DFT results

We ran r2SCAN on BaCo2S2 [I4/mmm] and found that its volume of the conventional unit cell (Z = 2) is 182.2 Å³.

We ran r2SCAN on magnesium molybdate [No. 63] and found that its unit cell volume (24 atoms) is 314.0 Å³.

We ran rev-vdW-DF2 on Ir3Zn [No. 123] and found that its unit-cell volume is 56.93 Å³ and its number of formula units Z is 1.

When Be9BO9N [No. 156] is calculated with r2SCAN, the unit-cell volume (Z = 1) is 134.8 Å³.

When B7N5P2 [No. 160] is calculated with r2SCAN, the volume of the unit cell (hexagonal axes) is 312.3 Å³ and the number of atoms in the cell is 42.

We ran SevenNet-0 (machine-learned potential) on SnZn3O4 [No. 156] and found that its cell volume is 111.2 Å³, its number of formula units Z is 1 and its volume per atom is 13.90 Å³.

We ran rVV10 on bismuth sulfochloride [No. 156] and found that its unit cell volume (3 atoms) is 85.28 Å³.

When LaMn12B6 [No. 12] is calculated with r2SCAN, the volume of the conventional unit cell (Z = 2) is 436.6 Å³ and the volume per atom is 11.49 Å³.

We ran PET-MAD-S 1.6 (machine-learned potential) on zirconium nitride [No. 194] and found that its cell volume V is 48.07 Å³ and its number of formula units Z is 2.

When InAl2AsSb2 [No. 8] is calculated with SevenNet-0 (machine-learned potential), the unit cell volume is 357.7 Å³, the number of atoms in the cell is 12 and the volume per atom is 29.81 Å³.

When KBeInSiS4 [No. 5] is calculated with r2SCAN, the volume of the unit cell is 394.2 Å³ and the number of formula units Z is 2.

We ran r2SCAN on LaTh31 [No. 221] and found that its cell volume V is 1032 Å³ and its number of atoms in the cell is 32.